Calculated properties

According to r2SCAN with hybrid band edges, 4H-SiC with an a-La0.8Ta0.2O1.7 overlayer (remark: a learned potential made the glass) has a hole barrier of 1.894 eV.
At the r2SCAN+rVV10 level, Cs3BiAs6Se12 [P-3] shows a mean electron effective mass of 0.39 m_e.
According to HSE06, Zr2P2TeSe [Imm2] has a volume of 20.1 Å³/atom.
At the r2SCAN+rVV10 level, MgB3O3(OH)5·5H2O [P-1] shows a shear modulus of 21 GPa and a Young's modulus of 54 GPa.